Computed values

Calculations on Ba3AlSb3 (Cmce, #64) with r2SCAN+rVV10 yield a highest phonon frequency of 294 cm-1, a highest longitudinal phonon frequency at gamma of 294 cm-1, a mean phonon frequency of 109 cm-1, a Debye temperature of the mean phonon frequency of 210 K, a widest phonon gap of 111 cm-1 and a zero point energy of 20.3 meV/atom.

With r2SCAN+rVV10, we obtain for KGeH (P21/m) a volume of 22.2 Å³ per atom.

Calculations on Ni2PdGa3 (P4/mmm, #123) with r2SCAN meta-GGA yield an absorption of a small sphere in water (400 to 700 nm) of 22 μm²/μm³ and an absorption of a small sphere in water (700 to 1350 nm) of 9.1 μm²/μm³.

With r2SCAN+D3(BJ), we obtain for TiP2O6F2 (P-3m1) (+1.5% biaxial strain in the (0001) plane, other dimensions held) a lowest optical phonon at the zone centre (negative if imaginary) of 37.43 cm⁻¹.

Calculations on SrZnCr(PO4)2 (P-1, #2) with r2SCAN+U yield an elastic constant (C11) of 157 GPa, an elastic constant (C12) of 76.0 GPa, an elastic constant (C13) of 58.8 GPa, an elastic constant (C22) of 129 GPa, an elastic constant (C23) of 67.4 GPa and an elastic constant (C33) of 148 GPa.

Calculations on CsI2Br (Pnma) (at 300 K) with r2SCAN+rVV10 yield a cubic forces at classical thermal displacements percent of harmonic of 27, a four phonon percent of heat carrying phonons scattering of 12 and a tunnelling percent of conductivity of 27.

Calculations on NaInP2Se3S3 (P1, #1) with rVV10 yield a mean electron mass of 0.30 electron masses.

With r2SCAN meta-GGA, we obtain for La3EuO4Cl4 (Pmm2, #25) an other spins edge below the valence band top of 0.34 eV and an other spins edge above the conduction band bottom of 3.76 eV.

Calculations on gold at the rhodium position (AuRh) in MnRhSi (Pnma, #62) (substituted fraction x = 1/8) with r2SCAN meta-GGA yield a substitution energy of 1.79 eV.

Calculations on Pd3Zn (Pmmn, #59) with r2SCAN meta-GGA yield a volume of 14.6 Å³ per atom.

Calculations on ZrCuSn (P63/mmc, #194) with r2SCAN meta-GGA yield a resistivity times mean free path along worst axis of 44.3 ×10⁻¹⁶ Ω m².

Calculations on Sr3CaMn2O5S2 (I-4m2, #119) (temp. 300 K) with r2SCAN meta-GGA yield a median free path (heat carriers) of 20 nm, a median speed (heat carriers) of 3.1 km/s and a median lifetime (heat carriers) of 6.6 ps.

Calculations on Cs3CdBr5 (I4/mcm, #140) with r2SCAN+rVV10 yield a vibrational free energy (50 K) of 11 meV/atom, a vibrational free energy (100 K) of -1 meV/atom, a vibrational free energy (200 K) of -40 meV/atom, a vibrational free energy (298 K) of -92 meV/atom, a vibrational free energy (600 K) of -294 meV/atom and a vibrational free energy (1000 K) of -623 meV/atom.

Calculations on ZrP2O6H2 (P-3m1, #164) (-0.8% isotropic strain within the (0001) plane) with HLE17 (remark: doubtful) yield a mean electron mass of 1.61 electron masses.

With r2SCAN+rVV10, we obtain for BiN2F3 (P21/m, #11) a shear modulus of 6.8 GPa, a Young's modulus of 17.2 GPa, a Poisson ratio of 0.26, a density of 4.65 g/cm³, a hydrostatic bulk modulus of 9.3 GPa and a universal anisotropy index of 13.

With r2SCAN meta-GGA, we obtain for Rb3ReF8 (P63mc, #186) a magnetisation of 0.11 T.